First-principles data

At the r²SCAN+DMFT at 600 K level, SrMnN$_2$ (P2$_1$/c) (double counting: following, bands: r2scan, kelvin: 600) shows a percentage of magnetic-ion-derived states at the poorer edge of the DMFT gap E$_g$, reported as 0 if E$_g$ is zero or set by a wide band of 0.00 %.
According to r²SCAN+DMFT at 600 K with a fixed double counting, Co$_3$Pt (P$\bar{6}$m2) (double counting: fixed, bands: r2scan, kelvin: 600) has a percentage of magnetic-ion-derived states at the poorer edge of the DMFT gap E$_g$, reported as 0 if E$_g$ is zero or set by a wide band of 0.00 %.
According to PBEsol+DMFT at 600 K with a fixed double counting, Sc2In3Ti6S16 (R3m) (double counting: fixed, bands: pbesol, kelvin: 600) has a percentage of magnetic-ion-derived states at the poorer edge of the DMFT gap E$_g$, reported as 0 if E$_g$ is zero or set by a wide band of 0.00 %.
According to PBEsol+DMFT at 600 K with J = 0.91 eV and a fixed double counting, tetragonal Mn$_2$B (j: 0.91, double counting: fixed, bands: pbesol, kelvin: 600) has a percentage of magnetic-ion-derived states at the poorer edge of the DMFT gap E$_g$, reported as 0 if E$_g$ is zero or set by a wide band of 0.00 %.